FeSi-type ReSi
functional: vdW-DF-cx
conventional cell volume: 108.6 Å³
number of atoms in the cell: 8
volume per atom: 13.58 Å³

MnNbO$_{6}$Ta (P2$_{1}$2$_{1}$2)
functional: r²SCAN+U
unit cell volume (Z = 4): 425.5 Å³

Ca$_{6}$O$_{8}$Sn (Fm$\bar{3}$m)
functional: PBE
unit cell volume (60 atoms): 884.4 Å³

AlB2-type MnB2 (P6/mmm)
functional: RPBE
volume of the conventional unit cell: 23.58 Å³
number of atoms in the cell: 3
volume per atom: 7.860 Å³

Al$_{4}$PtRu$_{2}$ (R$\bar{3}$m)
functional: MACE-MPA-0 (machine-learned potential)
unit cell volume (hexagonal axes): 313.9 Å³
number of formula units Z: 3
volume per atom: 14.95 Å³

MgPt4Sn (F-43m)
functional: PBE
unit cell volume (Z = 4): 436.0 Å³
volume per atom: 18.17 Å³

CsI$_{3}$Sn (I4/mcm)
functional: MACE-MPA-0 (machine-learned potential)
unit-cell volume: 977.7 Å³
number of formula units Z: 4

Lu$_{2}$O$_{8}$PSb (P$\bar{4}$2m)
functional: MACE-MPA-0 (machine-learned potential)
unit cell volume: 139.1 Å³
number of atoms in the cell: 12
volume per atom: 11.59 Å³

Cd3ZnTe4 (Pm)
functional: PET-MAD-S 1.6 (machine-learned potential)
unit cell volume: 267.4 Å³
number of formula units Z: 1
volume per atom: 33.42 Å³

HgS (Cmcm)
functional: vdW-DF2
volume of the unit cell (8 atoms): 211.9 Å³
volume per atom: 26.49 Å³

LuRuB2 (Pnma)
functional: PBEsol
unit cell volume: 186.2 Å³
number of atoms in the cell: 16

Hf$_{2}$N$_{5}$Ti$_{2}$Zr (I4/mmm)
functional: PET-OMat-S (machine-learned potential)
cell volume: 221.1 Å³
number of atoms in the cell: 20

AlNb3O6 (P-62m)
functional: r2SCAN
unit cell volume: 112.7 Å³
number of formula units Z: 1

Sc2TcCo (Fm-3m)
functional: r²SCAN+rVV10
unit cell volume (Z = 4): 259.0 Å³

hexagonal Mg2Ni (P6222)
functional: PBEsol
unit cell volume (18 atoms): 299.2 Å³
volume per atom: 16.62 Å³

Cs$_{2}$Ge$_{3}$LiSb (P2$_{1}$3)
functional: r2SCAN
unit cell volume (Z = 4): 946.1 Å³